orthorhombic CaZnOSe (Cmc21, No. 36) by r²SCAN -> elastic tensor component C11 128 GPa, elastic tensor component C12 55.5 GPa, elastic tensor component C13 30.7 GPa, elastic tensor component C22 99.1 GPa, elastic tensor component C23 40.9 GPa, elastic tensor component C33 145 GPa
orthorhombic LaAuTe2 (Pbcm, No. 57) by r2SCAN+rVV10 -> elastic tensor component C11 72.1 GPa, elastic tensor component C12 30.4 GPa, elastic tensor component C13 34.9 GPa, elastic tensor component C22 85.0 GPa, elastic tensor component C23 43.6 GPa, elastic tensor component C33 72.5 GPa